Simulation summary

- OsC4O4Cl2 in C2/c, #15: r²SCAN+rVV10 convex hull distance ΔE_hull 98 meV per atom, cohesive energy (E_coh) 5.69 eV per atom, ρ_calc 3.28 g cm⁻³, formation enthalpy with spin-orbit coupling -0.827 eV per atom
- Ta7C in P-1, #2: DFT-r2SCAN volume 16.6 Å³/atom
- K2PdF6 in Fm-3m, #225: PET-MAD-S 1.6 (machine-learned potential) (remark: without LO-TO splitting) highest phonon wavenumber at q = 0 (without LO–TO splitting) 598 cm⁻¹
- K2S3 in Cmc21, #36: r²SCAN+rVV10 and r²SCAN (remark: signs depend on the cell's orientation) piezoelectric coefficient d15 2.9 pC/N, piezoelectric coefficient d24 -3.8 pC/N, piezoelectric coefficient d31 6.9 pC/N, piezoelectric coefficient d32 -4.3 pC/N, piezoelectric coefficient d33 0.0 pC/N
- TiNb4O5 in P4/mmm, #123: DFT-r2SCAN E_f -2.33 eV per atom
- Ba2Rh5Sn4 in Fmmm, #69: DFT-r2SCAN (remark: metallic, and in good metals electrons carry most of the heat) B/G ratio 2.23, v_l 4.17 km/s, transverse wave speed c_T 2.21 km/s, mean sound speed 2.47 km/s, characteristic Debye temperature Θ 258 K, glass limit of κ_lat 0.59 W/m-K
- YBiO4 in P2/c, at 300 K: DFT-r2SCAN phonon thermal conductivity 3.6 W/m-K, lattice thermal conductivity κ_l in the absence of isotopic disorder 3.6 W/m-K, κ_L at 100 nm grain size 2.7 W/m-K, phonon thermal diffusivity D_ph 1.4 mm²/s, isochoric heat capacity per unit volume 2.51 MJ/(m³ K), heat-capacity-weighted anharmonic linewidth (% of frequency) 2.9
- TiTa3C4 in Cmmm, #65: DFT-r2SCAN net spin moment 0.00 μB/atom
- Au with Y in solid solution (900 K): DFT-r2SCAN free energy of grain boundary segregation -0.360 eV, segregation energy at the most favorable site -0.602 eV, volume change per solute atom 8.542 Å³
- Mo2FeB2 in P4/mbm, #127: DFT-r2SCAN elastic tensor component C11 470 GPa, elastic tensor component C12 188 GPa, elastic tensor component C13 190 GPa, elastic tensor component C33 516 GPa, elastic tensor component C44 237 GPa, elastic tensor component C66 187 GPa
- monolayer SnS/Mg(0001): r²SCAN+rVV10 energy per unit area to separate the interface into unrelaxed slabs 0.539 J/m2, interlayer spacing at the contact 2.904 Å, work function Φ of the contact 3.879 eV, sheet-induced vacuum level shift -0.017 eV
- BaSi(PO4)2 in C2/m, #12, C substitutional on O (C_O), 8j site at (0.02, 0.25, 0.33): r²SCAN with HSE06 band edges (remark: further charges may be stable) (2+/0) thermodynamic transition level above the valence band edge 2.63 eV, (2+/0) thermodynamic transition level below the conduction band edge 4.76 eV, (0/-) thermodynamic transition level above the valence band edge 3.90 eV, (0/-) thermodynamic transition level below the conduction band edge 3.50 eV, (-/2-) thermodynamic transition level above the valence band edge 5.46 eV, (-/2-) thermodynamic transition level below the conduction band edge 1.94 eV
- Pd4Ag3Te in I4/mmm, #139: DFT-r2SCAN product of resistivity and electron mean free path along the least favourable axis 21.3 ×10⁻¹⁶ Ω m²
- Ca2LuSe3 in P-3m1: DFT-r2SCAN 400–700 nm absorption cross section per volume of a sphere in water in the small-particle limit 5.7 μm²/μm³, 700–1350 nm absorption cross section per volume of a sphere in water in the small-particle limit 29 μm²/μm³
- CuAl4MnSe8 in R3m, #160: DFT-HSE06 volume 21.1 Å³/atom
- YCuGa2 in Cmcm: DFT-r2SCAN product of resistivity and electron mean free path along the least favourable axis 15.8 ×10⁻¹⁶ Ω m²